At the GGA-PBEsol level, InAlPAs (P3m1) shows a volume of the unit cell (4 atoms) of 96.24 Å³.
At the PET-OMat-S (machine-learned potential) level, WMoC (P21212) shows a volume of the unit cell (12 atoms) of 150.9 Å³.